Compound; Space group; Method; Result
GaVO4; F-43m; r²SCANh; volume of the unit cell (24 atoms) 532.4 Å³
Cu3Ag2; R-3m; EAM (force field); "volume of the unit cell (hexagonal axes, Z = 3) 215.7 Å³; volume per atom 14.38 Å³"